Q: What does r2SCAN+rVV10 give for RaSr₂P₂ [P3̄m1, No. 164]?
A: The field gradient Vzz (P) is 0.82 ×10²¹ V/m² and the field gradient's asymmetry (P) is 0.00.

Task: estimate the r²SCAN result for TiFe4Ga3 [Pmmm].
Answer: field gradient Vzz (Ti) -3.26 ×10²¹ V/m², field gradient's asymmetry (Ti) 0.18, quadrupole coupling size (Ti) 19.5 MHz and highest NQR line (Ti) 4.16 MHz

Task: estimate the r²SCAN result for YSc₂RhPd₂Sn₃ [Amm2, No. 38].
Answer: field gradient Vzz (Y) -1.01 ×10²¹ V/m², field gradient's asymmetry (Y) 0.14, field gradient Vzz (Sc) 0.61 ×10²¹ V/m², field gradient's asymmetry (Sc) 0.63, quadrupole coupling size (Sc) 3.24 MHz and highest NQR line (Sc) 0.666 MHz

Q: What does r2SCAN+rVV10 give for ScSe₂ [P1̄, No. 2]?
A: The field gradient Vzz (Sc) is 1.39 ×10²¹ V/m², the field gradient's asymmetry (Sc) is 0.76, the quadrupole coupling size (Sc) is 7.38 MHz and the highest NQR line (Sc) is 1.48 MHz.